Computed values

[r2SCAN meta-GGA] BaAl4As2O12 in I4/m: hole mass (in the ab plane) = 2.3 m_e, hole mass (along c) = 2.9 m_e
[r2SCAN meta-GGA] Au5Sr in P6/mmm: states at the Fermi level = 0.34 per eV per atom
[r2SCAN meta-GGA] Ga4In2O9 in P-3c1: energy above hull = 51 meV/atom, cohesive energy = 4.74 eV/atom, density = 6.80 g/cm³
[r2SCAN meta-GGA] CrMnRu2 in Amm2: Curie Weiss temperature = -1660 K
[r2SCAN meta-GGA] NaGe2BO6 in C2/c: nearest neighbours (B–O) = 1.48 Å, nearest neighbours (Ge–O) = 1.74 Å, nearest neighbours (Na–O) = 2.27 Å
[r2SCAN meta-GGA] Ag2S in P4/nmm: hole mass (in the ab plane) = 0.46 m_e, hole mass (along c) = 0.62 m_e; vs observed: Ag2S (α, acanthite, P21/c): hole mass = 1.096 m_e (polycrystal); Ag2S (α, monoclinic, P21/c): hole mass = 7.8 m_e (density-of-states)
[r2SCAN meta-GGA] RhPt2CuO6 in Cmmm: vibrational free energy (50 K) = 70 meV/atom, vibrational free energy (100 K) = 69 meV/atom, vibrational free energy (200 K) = 60 meV/atom, vibrational free energy (298 K) = 44 meV/atom, vibrational free energy (600 K) = -40 meV/atom, vibrational free energy (1000 K) = -206 meV/atom
[r2SCAN meta-GGA] Al2S3 in Cc: rms displacement at 298 K (Al, a) = 0.101 Å, rms displacement at 298 K (Al, b) = 0.101 Å, rms displacement at 298 K (Al, c) = 0.094 Å, rms displacement at 298 K (S, a) = 0.104 Å, rms displacement at 298 K (S, b) = 0.105 Å, rms displacement at 298 K (S, c) = 0.104 Å